Simulation summary

Task: estimate the TASK result for Mn3Fe3PtNi [P4mm] (remark: another spin order may be lower).
Answer: total magnetic moment 21.97 μB per formula unit

Q: What does HSE06 hybrid DFT give for CaSiN2 [P41212]?
A: The net moment per formula unit is 0.00 μB.

Task: estimate the r2SCAN meta-GGA result for SbSeI [C2/m, No. 12].
Answer: total spin moment 0.00 μB/formula unit

Q: What does DFT (PBEsol) give for Ni2PtRh [I-4m2, No. 119]?
A: The magnetic moment per formula unit is 1.40 μB.

Task: estimate the r²SCAN+D4 result for GaHgAgSe3 [C2221, No. 20].
Answer: magnetic moment 0.00 μB per formula unit

Q: What does PBEsol+SOC give for Sr2YRuO6 [C2/m] (remark: another spin order may be lower)?
A: The net moment per formula unit is 2.95 μB.

Q: What does r²SCAN+rVV10 give for SnIn4Te7 [Pmn21, No. 31]?
A: The net magnetic moment is 0.00 μB per formula unit.

Task: estimate the r2SCAN meta-GGA result for La4O7Se3 [P-1, No. 2].
Answer: net magnetic moment per f.u. 0.00 Bohr magnetons

Task: estimate the r²SCAN+rVV10 result for TcCuOCl3 [Pmmn, No. 59] (remark: the magnetic order is undecided).
Answer: magnetic moment per formula unit 0.00 μB

Q: What does r2SCAN meta-GGA give for UOs3B2 [P6/mmm]?
A: The net magnetic moment is 0.00 μB per formula unit.

Task: estimate the r2SCAN meta-GGA result for Cs2HfTaON3 [Pbca].
Answer: magnetic moment per formula unit 0.00 μB

Task: estimate the DFT (PBEsol) result for VTl2ClF5 [I4mm, No. 107] (remark: another spin order may be lower).
Answer: net moment 1.00 μB/formula unit